First-principles data

## BaTiPb2O6 (space group P4mm)
HSE06 results
unit cell volume (Z = 1): 146.8 Å³

## Cs2KAsF6 (space group Fm-3m)
vdW-DF3-opt1 results
unit cell volume (40 atoms): 767.5 Å³
volume per atom: 19.19 Å³

## tetragonal CaCdBeSO4F4 (space group I-4m2, no. 119)
r2SCAN results
unit cell volume: 286.8 Å³
number of atoms in the cell: 24
volume per atom: 11.95 Å³

## rhombohedral Cu6SeS3Cl4 (space group R3, no. 146)
MACE-MPA-0 (machine-learned potential) results
unit cell volume (hexagonal axes): 910.4 Å³
number of formula units Z: 3
volume per atom: 21.68 Å³

## C (space group R-3m)
r²SCAN+rVV10 results
unit cell volume (hexagonal axes): 107.0 Å³
number of atoms in the cell: 12
volume per atom: 8.918 Å³

## Rb3Mg2PaSe6 (space group C2/m)
r²SCAN+rVV10 results
unit cell volume (Z = 2): 680.6 Å³

## orthorhombic As2PoTe2 (space group Pnma, no. 62)
r²SCAN+rVV10 results
unit cell volume: 632.4 Å³
number of atoms in the cell: 20

## rhombohedral Y2CaGeO6 (space group R-3, no. 148)
r²SCAN+rVV10 results
unit cell volume (hexagonal axes, 30 atoms): 372.1 Å³
volume per atom: 12.40 Å³